DFT results

crystal	space group	case	theory	remark	result
Mg2ThS4	Cmmm	-	SevenNet-l3i5 (machine-learned potential)	-	formation energy -1.52 eV/atom
Y2ZnSe	Cmcm	-	r2SCAN meta-GGA	-	rigidity modulus 42.9 GPa; Young modulus 108 GPa; Poisson's ratio 0.26; crystallographic density D_x 5.61 g cm⁻³; bulk modulus (K) 73.8 GPa; universal anisotropy index (5G_V/G_R + K_V/K_R − 6) 1.1
CsNi2CoO6	P-31m	temperature: 300	r2SCAN+U+rVV10	-	c-axis lattice thermal conductivity at 300 K from the Boltzmann transport equation with r2SCAN+U 2.14 W/(m·K)
Sr2Pb(001) surface	Pnma	5.0-Å-thick slab	HSE06 hybrid DFT	doubtful: the run may have ended in a false, metastable or unconverged electronic or spin state	surface electron affinity χ 2.35 eV
Mg3ZnIn	C2/m	-	r2SCAN meta-GGA	-	reflectance at a wavelength of 450 nm 88 %; reflectance at a wavelength of 550 nm 87 %; reflectance at a wavelength of 633 nm 87 %; reflectance at a wavelength of 650 nm 87 %
CrRuP	Pnma	-	r2SCAN meta-GGA	-	formation energy -0.63 eV/atom
CuInGeSe4	I-4	fluorine at the selenium position, Δμ at the growth limit of lowest defect ΔH_f	r2SCAN+rVV10 with HSE06 band edges	-	charge-state +1 formation energy (E_F at the VB maximum) 0.69 eV; charge-state 0 formation energy (E_F at the VB maximum) 1.89 eV; charge-state -1 formation energy (E_F at the VB maximum) 2.58 eV
CeYbS3(100) surface	Cmcm	outermost layer CeYbS3, subsurface CeYbS3	r2SCAN meta-GGA	-	mean tensile surface stress (τ_11 + τ_22)/2 0.6 N/m
Ca2RhPtZn	Imm2	-	r2SCAN meta-GGA	-	bulk modulus B_0 85 GPa
Sc3Ni2Zn3	P-62m	-	r2SCAN meta-GGA	-	rigidity modulus 32 GPa; Young modulus 86 GPa
chalcopyrite ZnSnP2	I-42d	hole transport	HSE06+SOC	-	absolute Seebeck coefficient S(T = 600 K) at doping level N = 1e+18 cm⁻³ 610 uV/K; absolute Seebeck coefficient S(T = 600 K) at doping level N = 1e+19 cm⁻³ 413 uV/K; absolute Seebeck coefficient S(T = 600 K) at doping level N = 1e+20 cm⁻³ 227 uV/K; absolute Seebeck coefficient S(T = 600 K) at doping level N = 1e+21 cm⁻³ 79 uV/K
BaPt2InSn(001) surface	P21/m	outermost layer Sn, subsurface 2 Pt	r2SCAN meta-GGA	-	vacuum work function 4.59 eV
rutile TiO2	P42/mnm	vacancy of O next to a vacancy of Ti	r2SCAN meta-GGA	sensitive to the host's soft mode; the host may rearrange around v_O–v_Ti(+1); the host may rearrange around v_Ti(-1)	pairing energy ((V_O–V_Ti)[+1] formed from V_O[+2] + V_Ti[−1], isolated defects minus complex) 1.35 eV
Li7TaO6	R3	(0001) biaxial strain, ε = +2.4%	DFT (PBEsol)	-	lowest zone-centre optic mode frequency (negative when imaginary) 162.3 1/cm; ε_∞ (isotropic average) 3.471; directionally averaged long-wavelength refractive index 1.863; birefringence n_∥ − n_⊥ relative to the optic axis 0.019
CuNi3S8	R-3	-	r2SCAN meta-GGA	-	d_NN(S–S) 2.06 angstrom; closest Ni–S contact distance 2.39 angstrom; closest Cu–S contact distance 2.44 angstrom
Li3IrPd4Zn4In4	Fm-3m	(110) surface	r2SCAN+rVV10	-	surface energy σ 1.18 J m⁻²
LaFClI	R3m	(0001) biaxial strain, ε = +0.75%	HSE06+BSE	doubtful	binding energy E_b of the lowest-energy direct exciton 0.957 eV; E_opt (first bright exciton) 3.337 eV; index of refraction n at a wavelength of 589 nm accounting for electron-hole attraction 2.085
beta-Ga2O3	C2/m	complex formed by interstitial hydrogen and an oxygen vacancy	r2SCAN meta-GGA	-	metastable E(+3/+2) - E_VBM 1.99 eV
Cu2Au4AlSb	R-3m	-	r2SCAN meta-GGA	-	Cu 3d orbital occupancy per atom 9.8; centroid of the occupied Cu 3d PDOS (E_F = 0) -2.68 eV; Au 5d orbital occupancy per atom 9.7; centroid of the occupied Au 5d PDOS (E_F = 0) -5.22 eV; Al 3p orbital occupancy per atom 2.6; centroid of the occupied Al 3p PDOS (E_F = 0) -4.79 eV
Rb4Pu3HfTe8	R-3m	-	r2SCAN+rVV10	-	formation energy -1.36 eV/atom
Cu2ZnO4	I41/amd	temperature: 300 K	r2SCAN meta-GGA	-	frequency at 50% cumulative lattice thermal conductivity 95 1/cm; frequency at 90% cumulative lattice thermal conductivity 237 1/cm
Cd3HgSTe3	R3m	-	HSEsol	-	computed band gap 0.49 eV
hexagonal BaBr2	-	-	HSE06 hybrid DFT	-	computed band gap 4.92 eV
Cs3(HPO4)(H2PO4)	Cm	-	r2SCAN meta-GGA	-	energy above the hull (EAH) 0.0 meV per atom; E_coh 4.50 eV/atom; crystallographic density D_x 3.74 g cm⁻³